- Sr3Ag9Zn2 (Immm, orthorhombic): PET-OMAD-S (machine-learned potential) K0 60 GPa
- Y6RhP2Se3 (C2/m): r2SCAN K0 81 GPa
- Rh2AuGa (P4/mmm, tetragonal): r2SCAN K0 198 GPa
- double perovskite LiLa2OsO6: r2SCAN K0 106 GPa